- rhombohedral Ca$_{3}$SeO$_{6}$ in R$\bar{3}$, no. 148, at 300 K: r²SCAN frequency below which heat is carried in 100 nm grains (50%) 92 cm-1, frequency below which heat is carried in 100 nm grains (90%) 186 cm-1
- rhombohedral SrMg$_{3}$(CO$_{3}$)$_{4}$ in R32, no. 155, at 600 K: r²SCAN frequency below which heat is carried in 100 nm grains (50%) 100 cm-1, frequency below which heat is carried in 100 nm grains (90%) 310 cm-1
- LiFeP2O7 in P21, at 300 K: r2SCAN+U frequency below which heat is carried in 100 nm grains (50%) 72 cm-1, frequency below which heat is carried in 100 nm grains (90%) 198 cm-1
- monoclinic MnTiO$_{4}$ in P2$_{1}$/c, no. 14, at 600 K: r2SCAN+U frequency below which heat is carried in 100 nm grains (50%) 146 cm-1, frequency below which heat is carried in 100 nm grains (90%) 330 cm-1
- double perovskite Ba$_{2}$InSbO$_{6}$, at 600 K: r²SCAN frequency below which heat is carried in 100 nm grains (50%) 103 cm-1, frequency below which heat is carried in 100 nm grains (90%) 519 cm-1
- Na10SrSn12 in I-43m, at 300 K: r²SCAN frequency below which heat is carried in 100 nm grains (50%) 20 cm-1, frequency below which heat is carried in 100 nm grains (90%) 81 cm-1
- orthorhombic Al$_{4}$SnS$_{7}$ in Pmn2$_{1}$, no. 31, at 300 K: r²SCAN frequency below which heat is carried in 100 nm grains (50%) 57 cm-1, frequency below which heat is carried in 100 nm grains (90%) 189 cm-1
- trigonal Ge$_{3}$Si$_{2}$O(PO$_{4}$)$_{6}$ in P$\bar{3}$1c, no. 163, at 300 K: r²SCAN frequency below which heat is carried in 100 nm grains (50%) 70 cm-1, frequency below which heat is carried in 100 nm grains (90%) 268 cm-1
- rhombohedral CaFeSn(PO$_{4}$)$_{3}$ in R3c, no. 161, at 300 K: r2SCAN+U frequency below which heat is carried in 100 nm grains (50%) 75 cm-1
- monoclinic Cr$_{2}$HfS$_{4}$ in C2/m, no. 12, at 600 K: r²SCAN frequency below which heat is carried in 100 nm grains (50%) 59 cm-1, frequency below which heat is carried in 100 nm grains (90%) 148 cm-1
- triclinic PbCuAsO$_{4}$ in P$\bar{1}$, no. 2, at 600 K: r²SCAN frequency below which heat is carried in 100 nm grains (50%) 35 cm-1, frequency below which heat is carried in 100 nm grains (90%) 236 cm-1
- cubic SrGd$_{2}$O$_{4}$ in Fd$\bar{3}$m, no. 227, at 300 K: r²SCAN frequency below which heat is carried in 100 nm grains (50%) 61 cm-1, frequency below which heat is carried in 100 nm grains (90%) 158 cm-1
- tetragonal BaCaSi in P4/nmm, no. 129, at 300 K: r²SCAN frequency below which heat is carried in 100 nm grains (50%) 73 cm-1, frequency below which heat is carried in 100 nm grains (90%) 179 cm-1
- AuSe2O5 in C2/c, at 300 K: r2SCAN+rVV10 frequency below which heat is carried in 100 nm grains (50%) 41 cm-1, frequency below which heat is carried in 100 nm grains (90%) 228 cm-1
- trigonal Li$_{2}$SrSiO$_{4}$ in P3$_{1}$21, no. 152, at 300 K: r²SCAN frequency below which heat is carried in 100 nm grains (50%) 79 cm-1, frequency below which heat is carried in 100 nm grains (90%) 228 cm-1
- RuSbS in P21/c, at 600 K: r²SCAN frequency below which heat is carried in 100 nm grains (50%) 87 cm-1, frequency below which heat is carried in 100 nm grains (90%) 149 cm-1
- monoclinic BaSnO$_{2}$ in P2$_{1}$/c, no. 14, at 300 K: r²SCAN frequency below which heat is carried in 100 nm grains (50%) 45 cm-1, frequency below which heat is carried in 100 nm grains (90%) 459 cm-1
- trigonal YAg$_{2}$ScO$_{4}$ in P$\bar{3}$m1, no. 164, at 300 K: r²SCAN frequency below which heat is carried in 100 nm grains (50%) 113 cm-1, frequency below which heat is carried in 100 nm grains (90%) 265 cm-1
- Au3SbS3 in R3c, at 600 K: r²SCAN frequency below which heat is carried in 100 nm grains (50%) 24 cm-1, frequency below which heat is carried in 100 nm grains (90%) 92 cm-1
- MgPtSc2O6 in R-3, at 600 K: r²SCAN frequency below which heat is carried in 100 nm grains (50%) 97 cm-1, frequency below which heat is carried in 100 nm grains (90%) 289 cm-1
- tetragonal Mg$_{14}$CoMnO$_{16}$ in P4/mmm, no. 123, at 600 K: r2SCAN+U frequency below which heat is carried in 100 nm grains (50%) 143 cm-1, frequency below which heat is carried in 100 nm grains (90%) 375 cm-1
- Cu2InGaSe4 in I-4, at 300 K: r²SCAN frequency below which heat is carried in 100 nm grains (50%) 43 cm-1, frequency below which heat is carried in 100 nm grains (90%) 91 cm-1
- rhombohedral MnZr(BO$_{3}$)$_{2}$ in R$\bar{3}$, no. 148, at 600 K: r2SCAN+U frequency below which heat is carried in 100 nm grains (50%) 104 cm-1, frequency below which heat is carried in 100 nm grains (90%) 336 cm-1
- rhombohedral MnZrO$_{3}$ in R3c, no. 161, at 600 K: r2SCAN+U frequency below which heat is carried in 100 nm grains (50%) 84 cm-1, frequency below which heat is carried in 100 nm grains (90%) 245 cm-1
- monoclinic LaAs$_{2}$ in P2$_{1}$/c, no. 14, at 300 K: r2SCAN+rVV10 frequency below which heat is carried in 100 nm grains (50%) 63 cm-1, frequency below which heat is carried in 100 nm grains (90%) 117 cm-1
- monoclinic Ca$_{2}$Pd$_{3}$O$_{8}$ in C2/m, no. 12, at 600 K: r²SCAN frequency below which heat is carried in 100 nm grains (50%) 98 cm-1, frequency below which heat is carried in 100 nm grains (90%) 233 cm-1
- LaAlTeO6 in P-31c, at 300 K: r²SCAN frequency below which heat is carried in 100 nm grains (50%) 87 cm-1, frequency below which heat is carried in 100 nm grains (90%) 270 cm-1
- BaSm2ZnO5 in Pnma, at 300 K: r²SCAN frequency below which heat is carried in 100 nm grains (50%) 56 cm-1, frequency below which heat is carried in 100 nm grains (90%) 256 cm-1
- Cu2CdO4 in I41/a, at 600 K: r²SCAN frequency below which heat is carried in 100 nm grains (50%) 72 cm-1, frequency below which heat is carried in 100 nm grains (90%) 240 cm-1
- hexagonal La$_{3}$MgAlS$_{7}$ in P6$_{3}$, no. 173, at 300 K: r²SCAN frequency below which heat is carried in 100 nm grains (50%) 47 cm-1, frequency below which heat is carried in 100 nm grains (90%) 165 cm-1
- α-NaFeO2 in R-3m, at 600 K: r2SCAN+U frequency below which heat is carried in 100 nm grains (50%) 140 cm-1, frequency below which heat is carried in 100 nm grains (90%) 288 cm-1
- Ba2PN3 in P-1, at 600 K: r²SCAN frequency below which heat is carried in 100 nm grains (50%) 55 cm-1, frequency below which heat is carried in 100 nm grains (90%) 726 cm-1